## Lu2S2Te in Immm
GGA-PBEsol results
remark: doubtful: it relaxed to a cell whose proportions differ from the given one's by over 8%
unit-cell volume: 272.4 Å³
number of formula units Z: 2

## ordered AlP₀.₂₅As₀.₂₅Sb₀.₅ in No. 8
TM results
unit cell volume (16 atoms): 400.0 Å³

## Y₈SnGe₅ in No. 82
r²SCAN results
volume of the unit cell: 711.8 Å³
number of formula units Z: 2

## Zn₂GeSiP₄ in No. 82
GGA-PBEsol results
cell volume: 307.1 Å³
number of formula units Z: 2

## Cr₂Ru₂N in No. 166
r²SCAN results
unit-cell volume (hexagonal axes): 168.8 Å³
number of formula units Z: 3

## CsMoSO₆ in No. 149
GGA-PBEsol results
remark: doubtful
unit cell volume: 140.1 Å³
number of atoms in the cell: 9
volume per atom: 15.57 Å³

## BeB₂O₄ in No. 122
r²SCAN results
unit-cell volume (Z = 4): 183.4 Å³

## ZrSnTe in P4/nmm
GGA-PBEsol results
volume of the unit cell (6 atoms): 142.0 Å³

## ZnAs2O4 in P21/c
r²SCAN results
unit cell volume (Z = 4): 409.4 Å³

## PtNiGa₂ in No. 123
AM05 results
cell volume (4 atoms): 52.96 Å³

## BaZnAsP in Imm2
r2SCAN+rVV10 results
conventional cell volume: 379.2 Å³
number of atoms in the cell: 16
volume per atom: 23.70 Å³

## Sr₂Ag₆Sn in No. 164
PET-MAD-S 1.6 (machine-learned potential) results
conventional cell volume: 208.0 Å³
number of formula units Z: 1

## NaRuO3 in R-3c
r²SCAN results
remark: not the ground state
cell volume (hexagonal axes, Z = 6): 324.8 Å³

## BaSrRuCdO₆ in No. 8
HSE results
conventional cell volume: 276.4 Å³
number of formula units Z: 2

## elemental sulfur in No. 166
r2SCAN+D3(BJ) results
volume of the conventional unit cell (hexagonal axes): 133.7 Å³
number of atoms in the cell: 6

## Ga3Al3N5P in Pmm2
PET-OMat-S (machine-learned potential) results
unit cell volume: 149.5 Å³
number of formula units Z: 1

## Sc4AuZn3 in P4/mmm
r²SCAN results
unit-cell volume: 149.4 Å³
number of atoms in the cell: 8
volume per atom: 18.68 Å³

## MnMo₃S₈ in No. 166
r2SCAN+rVV10 results
volume of the unit cell (hexagonal axes, 36 atoms): 661.8 Å³

## Co₂AlSn₂ in No. 164
LDA results
volume of the conventional unit cell: 76.79 Å³
number of atoms in the cell: 5
volume per atom: 15.36 Å³

## Y₅RuCu₄ in No. 123
r²SCAN results
cell volume (Z = 1): 205.3 Å³

## MgPb₂Sn₂Te₅ in No. 44
r2SCAN+rVV10+SOC results
unit cell volume (20 atoms): 632.9 Å³

## N2S3O in Cc
r2SCAN+D3(BJ) results
conventional cell volume (24 atoms): 439.8 Å³
volume per atom: 18.32 Å³

## Hg₂PbP₂ in No. 115
GGA-PBE results
unit cell volume: 120.5 Å³
number of formula units Z: 1

## BaLu₂Ag₃ in No. 123
vdW-DF2 results
unit-cell volume: 163.8 Å³
number of formula units Z: 1